First-principles data

When CsCrF4 [P-62m, No. 189] is calculated with r2SCAN+U and HSE06, the ν of the strongest IR band is 552 cm⁻¹, the intensity of the strongest IR band is 674 km/mol, the sum of IR intensities is 1659 km/mol and the maximum polar LO phonon wavenumber is 647 cm⁻¹.
When Pb2CdUO6 [P21/c, No. 14] is calculated with r²SCAN, the ν of the strongest IR band is 468 cm⁻¹, the intensity of the strongest IR band is 1227 km/mol, the sum of IR intensities is 9052 km/mol and the maximum polar LO phonon wavenumber is 645 cm⁻¹.